Q: What does r2SCAN+rVV10 give for AuAgSe in P21?
A: The absorption cross section per unit volume of a small sphere in water from 400 to 700 nm is 8.1 μm²/μm³ and the absorption cross section per unit volume of a small sphere in water from 700 to 1350 nm is 2.6 μm²/μm³.

Task: estimate the DFT (r2SCAN) result for Nb2Ru3Zn2 in C2/m.
Answer: absorption cross section per unit volume of a small sphere in water from 400 to 700 nm 7.3 μm²/μm³ and absorption cross section per unit volume of a small sphere in water from 700 to 1350 nm 3.2 μm²/μm³